| Crystal | Symmetry | System | Functional | Remark | Result |
|---|---|---|---|---|---|
| Sr<sub>2</sub>TiSnO<sub>6</sub> | C2/m, monoclinic | - | r2SCAN meta-GGA | - | V/N 13 A^3/atom |
| Li4TiO4 | Cmcm | holes | r²SCAN + SOC | - | Seebeck coefficient at 900 K and a carrier concentration of 1e+18 cm⁻³ 900 μV K⁻¹; Seebeck coefficient at 900 K and a carrier concentration of 1e+19 cm⁻³ 702 μV K⁻¹; Seebeck coefficient at 900 K and a carrier concentration of 1e+20 cm⁻³ 504 μV K⁻¹; Seebeck coefficient at 900 K and a carrier concentration of 1e+21 cm⁻³ 305 μV K⁻¹ |
| BaPtGe | P2<sub>1</sub>3, cubic | - | r2SCAN meta-GGA | - | ρ 8.59 g/cm3; formation energy with respect to competing phases -177 meV/atom; cohesive energy 4.89 eV per atom; electronic DOS g(E<sub>F</sub>) 0.21 per eV per atom |
| TmRu3B2 | P6/mmm | - | r2SCAN meta-GGA | - | mean Tm Bader volume 14.2 Å³; mean Ru Bader volume 15.8 Å³; mean B Bader volume 7.9 Å³ |
| TiNb<sub>3</sub>C<sub>2</sub>P<sub>2</sub> | P3m1, trigonal | - | r²SCAN+rVV10+SOC | - | N(E) within ~0.2 eV of E<sub>F</sub> 0.268 states/eV per atom |
| InSc4N5 | R-3m | - | PET-OMat-S (machine-learned potential) | - | V/N 12 A^3/atom |
| HoWB4 | Pbam | at 300 K | r2SCAN meta-GGA | - | κ<sub>L</sub> ∥ a (within one 100 nm grain) 14 W/(m K); lattice thermal conductivity along the b axis within a single 100 nm grain 11 W/(m K); c-axis κ<sub>ph</sub> within one 100 nm crystallite 14 W/(m K) |
| Pt(111) (Fm-3m)/BaSnF6(11-20) (R-3) stack | - | - | r²SCAN+rVV10 | this method failed a lab check: work of separation | ideal work of separation 0.441 J/m2 |